DFT results

compound & space group & theory & result \\
\hline
CrLi$_4$O$_8$V$_3$ & R-3m, #166 & r2SCAN+U & shear modulus G 78 GPa; Young's modulus (Y) 196 GPa \\
AlSe$_3$Y & Pm, #6 & r2SCAN+rVV10 & shear modulus G 12.5 GPa; Young's modulus (Y) 31.8 GPa; negative ratio of transverse to axial strain 0.28; density 3.78 g/cm^3; hydrostatic bulk modulus 21.9 GPa; universal anisotropy factor A$_U$ 2.2 \\
NiSi$_3$Y$_2$ & P6/mmm, #191 & DFT-r2SCAN & shear modulus G 80.8 GPa; Young's modulus (Y) 195 GPa; negative ratio of transverse to axial strain 0.21; density 4.81 g/cm^3; hydrostatic bulk modulus 108 GPa; universal anisotropy factor A$_U$ 0.21 \\
Nb$_2$O$_{10}$V$_5$ & P-1, #2 & DFT-r2SCAN & shear modulus G 62 GPa; Young's modulus (Y) 152 GPa \\